Computed values

(0001) GaSiAsSe surface [No. 160] by r²SCAN+rVV10 => specific surface energy 0.1 J/m²
(100) Ba2SrSb2 surface [No. 14] by r²SCAN+rVV10 => specific surface energy 0.6 J/m²
(114) HfZrTi2Sb2 surface [No. 107] by PBEsol => specific surface energy 1.6 J/m²
(10-13) Sc4AlO3 surface [No. 194] by r²SCAN => specific surface energy 1.2 J/m²
(001) BeGeSi29N40 surface [No. 1] by r²SCAN (remark: may be polar) => specific surface energy 2.6 J/m²
(11-21) SrPtSb-type BaPtAs surface by r²SCAN => specific surface energy 0.8 J/m²
(01-18) Sb8Se3 surface [No. 166] by r²SCAN+D4 (remark: perhaps lowered by a distortion) => specific surface energy 0.5 J/m²
(001) TlCu4Se3 surface [No. 123], alternate slab termination by PBEsol => specific surface energy 0.3 J/m²
(510) Ni2Pd3 surface [No. 139] by r²SCAN => specific surface energy 1.5 J/m²
(211) NbV4CrAu2 surface [No. 115] by r²SCAN => specific surface energy 2.3 J/m²
(22-1) CdZn2S3 surface [No. 9] by r²SCAN (remark: may be polar) => specific surface energy 0.7 J/m²
(210) MnP-type WP surface by r²SCAN => specific surface energy 1.8 J/m²
(111) CaPbMgTe3 surface [No. 12] by r²SCAN => specific surface energy 0.3 J/m²
YZnSn [P63/mmc], (10-12) surface by PBEsol => specific surface energy 1.3 J/m²
(100) Zn2SiO4-III surface [No. 62] by r²SCAN+rVV10 => specific surface energy 1.1 J/m²
(100) TaNb2C3 surface [No. 129], 6.3 Å thick layer by SG4 (remark: doubtful: it includes the strain energy of another functional's geometry) => specific surface energy 3.5 J/m²
(101) LiZnIn3Bi4 surface [No. 111] by r²SCAN+rVV10 => specific surface energy 0.5 J/m²
(100) CaYCuTe3 surface [No. 11], terminated by CuTe over Ca by r²SCAN+rVV10 => specific surface energy 0.6 J/m²
(110) RhNiCuZn surface [No. 216], 4.1 Å thick layer by r²SCAN => specific surface energy 1.7 J/m²
(110) Fe10AlB3 surface [No. 225] by r²SCAN => specific surface energy 2.4 J/m²
(101) ZrOsB surface [No. 109] by r²SCAN => specific surface energy 1.5 J/m²
(10-1) SrTa2O6 surface [No. 12], terminated by O over O and Ta by r²SCAN => specific surface energy 0.7 J/m²
(321) Ba2HgGe surface [No. 225] by r²SCAN (remark: perhaps lowered by a distortion) => specific surface energy 0.5 J/m²
(0001) Cu3Ti4Te8 surface [No. 164] by r²SCAN => specific surface energy 0.2 J/m²